DFT results

r2SCAN+rVV10 predicts that Sc2O2Se (space group P-3m1) has a V/N of 14 A^3/atom.